Calculated properties

hexagonal ScOsGe in P-62m, no. 189; r2SCAN; conventional cell volume (9 atoms): 144.5 Å³
monoclinic MgZn5STe5 in Pm, no. 6; SevenNet-l3i5+D3(BJ) (machine-learned potential); conventional cell volume: 328.7 Å³; number of formula units Z: 1; volume per atom: 27.39 Å³
cubic Li4HF3 in Pm-3m, no. 221; PET-MAD-S 1.6 (machine-learned potential); conventional cell volume (Z = 1): 63.84 Å³
trigonal Sc2InN3 in P-3m1, no. 164; PET-MAD-S 1.6 (machine-learned potential); conventional cell volume (Z = 1): 70.17 Å³
wurtzite InSb; RPBE; conventional cell volume: 151.5 Å³; number of atoms in the cell: 4
Li2TeCl6 in P-31c; PET-OMat-S+D3(BJ) (machine-learned potential); conventional cell volume: 414.6 Å³; number of formula units Z: 2
tetragonal PICl6 in P-42_1m, no. 113; rev-vdW-DF2; conventional cell volume (16 atoms): 490.7 Å³; volume per atom: 30.67 Å³
KRbH2I4 in I422; r2SCAN+D3(BJ)-ATM; conventional cell volume: 566.6 Å³; number of formula units Z: 2
rhombohedral Sc2SbS in R-3m, no. 166; PBEsol; conventional cell volume (hexagonal axes, 12 atoms): 245.3 Å³
Pb4Te3Se in Pm-3m; GFN1-xTB (tight binding); conventional cell volume: 233.5 Å³; number of formula units Z: 1
triclinic C14H8Cl3N3O5Pb in P-1, no. 2; r2SCAN+rVV10; conventional cell volume (Z = 2): 804.4 Å³
orthorhombic Rb3AuSn4 in Pmmn, no. 59; r2SCAN+rVV10; conventional cell volume: 613.4 Å³; number of formula units Z: 2